crystal & space group & functional & result & experimental value \\
\hline
EuRhPt & No. 74 & r2SCAN meta-GGA & density ρ 13.30 g/cm^3; decomposition energy (negative if stable) -21 meV per atom; cohesive energy 5.26 eV per atom; total density of states (TDOS) at EF 1.27 per eV per atom & - \\
NaMnF4 & C2/m & r²SCAN+rVV10 & density ρ 3.37 g/cm^3; cohesive energy 4.32 eV per atom & - \\
CsNiO₂ & No. 15 & r2SCAN meta-GGA & density ρ 4.24 g/cm^3; cohesive energy 4.07 eV per atom & - \\
Cs₂BaEuCl₆ & No. 225 & r2SCAN meta-GGA & density ρ 3.26 g/cm^3; decomposition energy (negative if stable) 50 meV per atom; cohesive energy 3.91 eV per atom & - \\
Mn₂Co₃ & No. 139 & r2SCAN meta-GGA & density ρ 8.09 g/cm^3; cohesive energy 4.26 eV per atom; total density of states (TDOS) at EF 0.62 per eV per atom & - \\
GeH₂ & No. 63 & r²SCAN+rVV10 & density ρ 3.08 g/cm^3; decomposition energy (negative if stable) 113 meV per atom; cohesive energy 2.80 eV per atom & - \\
sinoite (Si₂ON₂) & - & r2SCAN meta-GGA & density ρ 2.80 g/cm^3; decomposition energy (negative if stable) -26 meV per atom; cohesive energy 6.18 eV per atom & density = 2.8 g/cm³ (theoretical (fully dense) density) \\
NaRu₂As₂ & No. 139 & r2SCAN meta-GGA & density ρ 6.95 g/cm^3; decomposition energy (negative if stable) 11 meV per atom; cohesive energy 4.31 eV per atom; total density of states (TDOS) at EF 0.46 per eV per atom & - \\
Ca₂P₂Se₆ & No. 14 & r2SCAN meta-GGA & density ρ 4.04 g/cm^3; decomposition energy (negative if stable) -83 meV per atom; cohesive energy 3.67 eV per atom & - \\
L12 TiPt₃ & No. 221 & r2SCAN meta-GGA & density ρ 17.44 g/cm^3; decomposition energy (negative if stable) -62 meV per atom; cohesive energy 6.33 eV per atom; total density of states (TDOS) at EF 0.25 per eV per atom & - \\
Ba₂MgAl₃ & No. 166 & r2SCAN meta-GGA & density ρ 3.84 g/cm^3; decomposition energy (negative if stable) 62 meV per atom; cohesive energy 2.95 eV per atom; total density of states (TDOS) at EF 0.61 per eV per atom & - \\
Na₃BS₃ & No. 15 & r2SCAN meta-GGA & density ρ 2.04 g/cm^3; decomposition energy (negative if stable) -64 meV per atom; cohesive energy 3.74 eV per atom & - \\